{"compound": "Y3MnCo3", "space_group": "C2/m", "method": "r2SCAN", "net magnetic moment [μB per atom]": 0.00}
{"compound": "K3LiMgAlSbAs2", "space_group": "No. 72", "method": "r2SCAN+rVV10", "net magnetic moment [μB per atom]": 0.00}
{"compound": "NbRhSb", "space_group": "No. 216", "method": "AM05", "net magnetic moment [μB per atom]": 0.00}
{"compound": "Fe6Ga", "space_group": "No. 166", "method": "r2SCAN", "net magnetic moment [μB per atom]": 2.17}
{"compound": "IrV2S4", "space_group": "No. 12", "method": "r2SCAN", "net magnetic moment [μB per atom]": 0.00}
{"compound": "Mg3Dy", "space_group": "No. 225", "method": "rMS-RPBEl", "remark": "not the ground state", "net magnetic moment [μB per atom]": 1.18}
{"compound": "Hf6CrTe2", "space_group": "No. 189", "method": "r2SCAN", "net magnetic moment [μB per atom]": 0.00}
{"compound": "perovskite KCuF3", "space_group": "I4/mcm", "method": "SCAN", "remark": "in its own antiferromagnetic order", "net magnetic moment [μB per atom]": 0.00}